Computed values

* As1 Ga3 Sb2 (F222, No. 22): DFT (PBEsol) energy of formation 0.0 eV/atom
* SrIrO4 (Cmc21): r2SCAN meta-GGA hole mass (along a) 1.2 m_e, hole mass (along c) 3.9 m_e, hole mass (along b) 7.0 m_e
* Ga1 Sn4 Sr2 Zn3 (P-4m2, No. 115): r2SCAN meta-GGA volume 25 Å³/atom
* I4/mmm SrO2(001) on R-3m MgCN2(01-12): r²SCAN+rVV10 with HSE06 band edges valence offset (film less substrate) 0.04 eV, conduction offset (film less substrate) -0.29 eV
* Bi1 La1 O2 Te1 (I4mm, No. 107): r²SCAN shifted to the HSE06 gap refractive index at 589 nm (across c) 3.77, refractive index at 589 nm (along c) 3.14
* Cu1 Rh1 Sc1 Zn1 (F-43m, No. 216): r2SCAN meta-GGA electrons per atom (filled shells, Sc 3d) 2.0, band centre from the Fermi level (filled shells, Sc 3d) -2.56 eV, electrons per atom (filled shells, Rh 4d) 8.6, band centre from the Fermi level (filled shells, Rh 4d) -2.53 eV, electrons per atom (filled shells, Cu 3d) 9.7, band centre from the Fermi level (filled shells, Cu 3d) -3.46 eV
* Cs1 Ge2 Mg5 Sb1 (P4_2/mnm, No. 136): HSE06 hybrid DFT volume 28 Å³/atom
* In1 Pt6 Sc5 (Immm, No. 71): r2SCAN meta-GGA width of hyperbolic range 0.00 eV, mean interband ε2 from 800 to 2500 nm 39
* Fe1 Ge4 Ir2 (C2/m, No. 12): r2SCAN meta-GGA (remark: metallic, and in good metals electrons carry most of the heat) bulk over shear modulus 1.87, longitudinal sound speed 4.17 km/s, transverse sound speed 2.33 km/s, mean sound speed 2.60 km/s, Debye temperature 301 K, minimum lattice thermal conductivity 0.74 W/(m K)
* Sb7 Sn1 (Pm, No. 6): r²SCAN+rVV10 elastic constant (C11) 90.1 GPa, elastic constant (C12) 19.6 GPa, elastic constant (C13) 18.3 GPa, elastic constant (C22) 90.2 GPa, elastic constant (C23) 34.1 GPa, elastic constant (C33) 52.1 GPa
* Hf3SnO8 (P2): r2SCAN meta-GGA volume 12 Å³/atom
* cubic CdF2: r2SCAN meta-GGA bulk modulus 113 GPa; vs experiment: bulk modulus = 106 GPa
* Be1 Cd4 S5 (I-4, No. 82): HISS+SOC theoretical band gap 3.0 eV
* B10 Co1 Sr2 (Pbam, No. 55): r2SCAN meta-GGA nearest neighbours (B–B) 1.73 Å, nearest neighbours (Co–B) 2.10 Å, nearest neighbours (Sr–B) 2.93 Å
* Co1 O5 Sr2 Y1 (P2_1, No. 4): r²SCAN+U volume 13 Å³/atom
* film of BaNb4O6 (100) (P4/mmm) on ScAlN2 (110) (Pmc2_1) [wurtzite (10-10)]: r²SCAN+rVV10 (remark: this method failed a lab check: work of separation) work of separation 2.21 J/m²